DFT results

Task: estimate the rVV10 result for RuNO2F6 (Cmmm) (at a pressure of 6 GPa).
Answer: min. optical phonon freq. at Γ (imag. as negative) -52.29 1/cm